Calculated properties

BaSnTe2 (P21/c); r2SCAN+rVV10; vibrational entropy at 50 K 46.8 J/(mol K); vibrational entropy at 100 K 98.8 J/(mol K); vibrational entropy at 200 K 162.8 J/(mol K); vibrational entropy at 298 K 201.6 J/(mol K); vibrational entropy at 600 K 270.4 J/(mol K); vibrational entropy at 1000 K 321.6 J/(mol K)
Mg2GaCr3S8 (R-3m); r2SCAN meta-GGA; vibrational entropy at 50 K 18 J/(mol K); vibrational entropy at 100 K 78 J/(mol K); vibrational entropy at 200 K 223 J/(mol K); vibrational entropy at 298 K 337 J/(mol K); vibrational entropy at 600 K 566 J/(mol K); vibrational entropy at 1000 K 741 J/(mol K)
Mn3AlC (Pm-3m); r2SCAN meta-GGA; vibrational entropy at 50 K 6.0 J/(mol K); vibrational entropy at 100 K 29.5 J/(mol K); vibrational entropy at 200 K 79.0 J/(mol K); vibrational entropy at 298 K 117.5 J/(mol K); vibrational entropy at 600 K 196.0 J/(mol K); vibrational entropy at 1000 K 257.5 J/(mol K)
CdAl₄As₄Se (R3m, rhombohedral); r2SCAN meta-GGA; vibrational entropy at 50 K 37 J/(mol K); vibrational entropy at 100 K 102 J/(mol K); vibrational entropy at 200 K 216 J/(mol K); vibrational entropy at 298 K 301 J/(mol K); vibrational entropy at 600 K 465 J/(mol K); vibrational entropy at 1000 K 591 J/(mol K)
cesium magnesium hexacyanoferrate(II) (Cs2MgFe(CN)6) (Fm3̄m, cubic); r2SCAN meta-GGA; vibrational entropy at 50 K 67 J/(mol K); vibrational entropy at 100 K 147 J/(mol K); vibrational entropy at 200 K 277 J/(mol K); vibrational entropy at 298 K 381 J/(mol K); vibrational entropy at 600 K 598 J/(mol K); vibrational entropy at 1000 K 779 J/(mol K)
CrGa₄ (Im3̄m, cubic); r2SCAN meta-GGA; vibrational entropy at 50 K 14.0 J/(mol K); vibrational entropy at 100 K 50.5 J/(mol K); vibrational entropy at 200 K 113.5 J/(mol K); vibrational entropy at 298 K 157.5 J/(mol K); vibrational entropy at 600 K 241.0 J/(mol K); vibrational entropy at 1000 K 304.0 J/(mol K)
Mn6OF11 (C2); r2SCAN+U; vibrational entropy at 50 K 32 J/(mol K); vibrational entropy at 100 K 126 J/(mol K); vibrational entropy at 200 K 315 J/(mol K); vibrational entropy at 298 K 463 J/(mol K); vibrational entropy at 600 K 754 J/(mol K); vibrational entropy at 1000 K 979 J/(mol K)
defect chalcopyrite HgAl₂Te₄; r2SCAN+rVV10; vibrational entropy at 50 K 59.5 J/(mol K); vibrational entropy at 100 K 128.8 J/(mol K); vibrational entropy at 200 K 224.7 J/(mol K); vibrational entropy at 298 K 289.1 J/(mol K); vibrational entropy at 600 K 406.7 J/(mol K); vibrational entropy at 1000 K 494.9 J/(mol K)